Computed values

compound & space group & system & functional & result \\
\hline
Sr$_{6}$RhGa$_{2}$ & P$\bar{6}$2m, no. 189 & - & r2SCAN meta-GGA & energy above hull 85 meV/atom; cohesive energy 2.69 eV/atom; states at Fermi level 0.44 per eV per atom; unenhanced Sommerfeld coefficient 9.36 mJ/(mol K²); density 4.15 g/cm³ \\
Pd$_{3}$Te$_{4}$ & C2/m, no. 12 & - & r2SCAN meta-GGA & energy above hull 12 meV/atom; cohesive energy 3.40 eV/atom; states at Fermi level 0.44 per eV per atom; unenhanced Sommerfeld coefficient 7.21 mJ/(mol K²); density 8.33 g/cm³; formation energy with spin-orbit coupling -0.338 eV/atom \\
TaNiPt & C2/m & - & PBEsol+DMFT & electronic heat capacity coefficient γ 3.645 mJ/(mol K²) \\
TaFeB$_{4}$ & P6/mmm, no. 191 & (11$\bar{2}$0) surface plane, 4.6 Å thin film & PBEsol+DMFT & electronic heat capacity coefficient γ 41.772 mJ/(mol K²) \\
KCd$_{4}$As$_{3}$ & R$\bar{3}$m, no. 166 & - & r²SCAN+rVV10 & energy above hull 0.0 meV/atom; cohesive energy 2.26 eV/atom; states at Fermi level 0.01 per eV per atom; unenhanced Sommerfeld coefficient 0.16 mJ/(mol K²); density 5.73 g/cm³ \\
Sc4HfN5 & Immm & - & r2SCAN meta-GGA & energy above hull 6 meV/atom; cohesive energy 6.83 eV/atom; states at Fermi level 0.13 per eV per atom; unenhanced Sommerfeld coefficient 3.2 mJ/(mol K²); density 6.25 g/cm³; formation energy with spin-orbit coupling -2.184 eV/atom \\
AuPS$_{4}$ & P$\bar{1}$, no. 2 & - & r²SCAN+rVV10 & isochoric heat capacity (50 K) 40.8 J/(mol K); isochoric heat capacity (100 K) 71.4 J/(mol K); isochoric heat capacity (200 K) 109.2 J/(mol K); isochoric heat capacity (298 K) 127.2 J/(mol K); isochoric heat capacity (600 K) 142.8 J/(mol K); isochoric heat capacity (1000 K) 147.0 J/(mol K) \\
Cr$_{6}$Co$_{3}$NiSi$_{2}$C$_{2}$ & Ima2, no. 46 & - & r²SCAN+DMFT at 600 K with a fixed double counting & magnetic ions' share of the states at the poorer edge of the gap by DMFT, taken as 0 if there is no gap or a wide band sets it 0.00 %; electronic heat capacity coefficient by DMFT 74 mJ/(mol K²) \\